Li4MnSn2Se7 (Cc) by r2SCAN+rVV10 -> band gap pressure coefficient 36.8 meV/GPa, calculated band gap volume deformation potential -1.22 eV, calculated volume deformation potential of the minimum direct band gap -1.22 eV, d ln M/d ln V 0.03, bulk modulus (K) 33.1 GPa
Sc3Zr4Al (Immm) by r²SCAN -> ρλ along the worst axis 34.0 ×10⁻¹⁶ Ω m²
SiH3Br (Cmc21), at a pressure of 4 GPa by PBEsol+D3 -> minimum optical phonon frequency ω_min at the Γ point (imaginary modes negative) -107.5 cm^-1
C21H15NO8 (P1) by r2SCAN+rVV10 -> electric field gradient Vzz at N 2.14 ×10²¹ V/m², N-site field-gradient asymmetry parameter 0.08, N quadrupolar coupling magnitude 1.06 MHz, maximum nitrogen nuclear quadrupole resonance (NQR) frequency 0.812 MHz
Ni5Pt2Si3 (Cmc21) by r²SCAN -> avg. Bader charge (Ni) -0.18 e, avg. Bader charge (Pt) -0.76 e, avg. Bader charge (Si) 0.82 e
Zn3BeTe4 (I-42m), temperature: 300, mass of: Be, mass: 65.4 by Boltzmann equation in r2SCAN+rVV10, with Be's mass set to 65.4 -> Tr(κph)/3 at T = 300 K from the phonon Boltzmann equation at the r2SCAN level, with one atomic species assigned a different mass 15.76 W/(m·K), largest principal value of the r2SCAN BTE lattice thermal conductivity tensor at 300 K with the mass of one element artificially altered 16.05 W/(m·K), lattice thermal conductivity along the least conductive direction at 300 K (BTE, r2SCAN, one element's atomic mass modified) 15.19 W/(m·K), r2SCAN-BTE phonon thermal conductivity anisotropy factor (highest/lowest direction) at 300 K after changing the atomic mass of one element 1.06, isotopically pure average lattice thermal conductivity at 300 K (r2SCAN, BTE, one element's mass changed) 16.34 W/(m·K), r²SCAN BTE mode-averaged phonon linewidth normalized by frequency at 300 K with mass substitution on one element 0.72 %
Cu3GaV4O14 (P1) by r2SCAN+U -> K0 64 GPa
Ba8Rh2Ir (C2/m) by r2SCAN+rVV10 -> net spin magnetisation including spin-orbit coupling 0.26 μB per formula unit